{"formula": "amorphous Al2O3", "case": "Ge on Al's site, mean over sites, Fermi level at the valence band's top, against Ge and fcc Al", "xc": "DFT-r2SCAN", "remark": "the same calculation in HSE06 failed its lab check; a learned potential made the glass", "formation energy of the +1 charge state [eV]": 2.72, "formation energy of the 0 charge state [eV]": 5.63, "formation energy of the -1 charge state [eV]": 7.83}
{"formula": "In0.1429Ga0.1429Zn0.1429O0.5714 glass", "case": "N-for-O substitution (N_O), site average at E_F = E_v, μ values from the N2 and O2 molecules", "xc": "DFT-r2SCAN", "remark": "the same calculation in HSE06 failed its lab check; a learned potential made the glass", "formation energy of the +1 charge state [eV]": 3.85, "formation energy of the 0 charge state [eV]": 4.57, "formation energy of the -1 charge state [eV]": 5.48}